Simulation summary

Calculations on Bi2 Na3 Np1 S6 (C2/m, No. 12) with r2SCAN yield an electron effective mass mn* (density of states) of 1.8 m_e, an effective DOS Nc (T = 300 K) of 5.9e+19 cm^-3, a splitting between the lowest CB and the next like-spin CB of 0.25 eV, a m*_DOS,h of 14 m_e, a VB effective density of states at room temperature of 1.4e+21 cm^-3 and a valence-band separation Ev1 − Ev2 within the VBM spin channel of 0.11 eV.

Calculations on K1 Mn1 Np1 O6 (P312, No. 149) with r2SCAN yield an electron effective mass mn* (density of states) of 19 m_e, an effective DOS Nc (T = 300 K) of 2.1e+21 cm^-3, a splitting between the lowest CB and the next like-spin CB of 0.03 eV, a hole eff. mass of 7.5 m_e, a m*_DOS,h of 13 m_e and a VB effective density of states at room temperature of 1.2e+21 cm^-3.

With r2SCAN+rVV10, we obtain for Rb1 Tb1 Te4 (P4/nbm, No. 125) an electron effective mass mn* (density of states) of 2.5 m_e, an effective DOS Nc (T = 300 K) of 9.9e+19 cm^-3, a splitting between the lowest and second-lowest conduction bands of 0.20 eV, a hole eff. mass of 0.39 m_e, a m*_DOS,h of 0.89 m_e and a VB effective density of states at room temperature of 2.1e+19 cm^-3.

Calculations on Zn3P2S8 (P-4n2) with r2SCAN yield an electron effective mass mn* (density of states) of 1.4 m_e, an effective DOS Nc (T = 300 K) of 4e+19 cm^-3, a splitting between the lowest and second-lowest conduction bands of 0.24 eV, a hole eff. mass of 1.3 m_e, a m*_DOS,h of 1.2 m_e and a VB effective density of states at room temperature of 3.4e+19 cm^-3.

With r2SCAN+rVV10, we obtain for Fr4 Se4 Ti1 (I-42m, No. 121) an electron effective mass mn* (density of states) of 2.7 m_e, an effective DOS Nc (T = 300 K) of 1.1e+20 cm^-3, a splitting between the lowest and second-lowest conduction bands of 0.05 eV, a hole eff. mass of 2.4 m_e, a m*_DOS,h of 4.9 m_e and a VB effective density of states at room temperature of 2.7e+20 cm^-3.

With r2SCAN+rVV10, we obtain for K3 Pu2 Sb1 Te6 (C2/m, No. 12) an electron effective mass mn* (density of states) of 9.5 m_e, an effective DOS Nc (T = 300 K) of 7.3e+20 cm^-3, a splitting between the lowest CB and the next like-spin CB of 0.04 eV, a hole eff. mass of 4.1 m_e, a m*_DOS,h of 3.2 m_e and a VB effective density of states at room temperature of 1.5e+20 cm^-3.

With r2SCAN, we obtain for NaTlGeF6 (P312) an electron effective mass mn* (density of states) of 0.66 m_e, an effective DOS Nc (T = 300 K) of 1.3e+19 cm^-3, a splitting between the lowest and second-lowest conduction bands of 1.78 eV, a hole eff. mass of 1.6 m_e, a m*_DOS,h of 2.4 m_e and a VB effective density of states at room temperature of 9.5e+19 cm^-3.

With r2SCAN+rVV10, we obtain for Ag1 K1 Pu1 S3 (Cmcm, No. 63) an electron effective mass mn* (density of states) of 6.4 m_e, an effective DOS Nc (T = 300 K) of 4.1e+20 cm^-3, a splitting between the lowest CB and the next like-spin CB of 0.00 eV, a hole eff. mass of 1.7 m_e, a m*_DOS,h of 2.8 m_e and a VB effective density of states at room temperature of 1.2e+20 cm^-3.

Calculations on In2 S2 Te2 Zn1 (P1, No. 1) with r2SCAN+rVV10 yield an electron effective mass mn* (density of states) of 0.17 m_e, an effective DOS Nc (T = 300 K) of 1.8e+18 cm^-3, a splitting between the lowest and second-lowest conduction bands of 0.98 eV, a hole eff. mass of 0.48 m_e, a m*_DOS,h of 1.1 m_e and a VB effective density of states at room temperature of 2.7e+19 cm^-3.

Calculations on Br6 In1 Na2 V1 (P1, No. 1) with r2SCAN+U+rVV10 yield an electron effective mass mn* (density of states) of 3.3 m_e, an effective DOS Nc (T = 300 K) of 1.5e+20 cm^-3, a splitting between the lowest CB and the next like-spin CB of 1.26 eV, a hole eff. mass of 2.2 m_e, a m*_DOS,h of 2.5 m_e and a VB effective density of states at room temperature of 9.9e+19 cm^-3.

Calculations on CuPF6 (Fm-3m) with r2SCAN yield an electron effective mass mn* (density of states) of 0.57 m_e, an effective DOS Nc (T = 300 K) of 1.1e+19 cm^-3, a splitting between the lowest and second-lowest conduction bands of 4.63 eV, a hole eff. mass of 12 m_e, a m*_DOS,h of 31 m_e and a VB effective density of states at room temperature of 4.3e+21 cm^-3.

With r2SCAN, we obtain for CaZnPF (P4/nmm) an electron effective mass mn* (density of states) of 0.39 m_e, an effective DOS Nc (T = 300 K) of 6.1e+18 cm^-3, a splitting between the lowest and second-lowest conduction bands of 0.40 eV, a hole eff. mass of 0.54 m_e, a m*_DOS,h of 4.3 m_e and a VB effective density of states at room temperature of 2.3e+20 cm^-3.

With r2SCAN+U+rVV10, we obtain for Rb2NaTiBr6 (C2/m) an electron effective mass mn* (density of states) of 2.7 m_e, an effective DOS Nc (T = 300 K) of 1.1e+20 cm^-3, a splitting between the lowest CB and the next like-spin CB of 0.03 eV, a separation between the spin-up and spin-down conduction band minima of 0.70 eV, a hole eff. mass of 4.0 m_e and a m*_DOS,h of 2.4 m_e.

With r2SCAN+rVV10, we obtain for C11H14AuCl4NOS (P-1, No. 2) an electron effective mass mn* (density of states) of 12 m_e, an effective DOS Nc (T = 300 K) of 1e+21 cm^-3, a splitting between the lowest and second-lowest conduction bands of 0.07 eV, a hole eff. mass of 45 m_e, a m*_DOS,h of 13 m_e and a VB effective density of states at room temperature of 1.2e+21 cm^-3.

Calculations on Ac1 Cs1 Nb2 O7 (P4/mmm, No. 123) with r2SCAN yield an electron effective mass mn* (density of states) of 1.5 m_e, an effective DOS Nc (T = 300 K) of 4.8e+19 cm^-3, a splitting between the lowest and second-lowest conduction bands of 0.02 eV, a hole eff. mass of 2.6 m_e, a m*_DOS,h of 5.2 m_e and a VB effective density of states at room temperature of 3e+20 cm^-3.

With r2SCAN, we obtain for F8 Ge1 H2 K1 (P-1, No. 2) an electron effective mass mn* (density of states) of 11 m_e, an effective DOS Nc (T = 300 K) of 9.4e+20 cm^-3, a hole eff. mass of 40 m_e, a m*_DOS,h of 20 m_e, a VB effective density of states at room temperature of 2.3e+21 cm^-3 and a valence-band separation Ev1 − Ev2 within the VBM spin channel of 0.10 eV.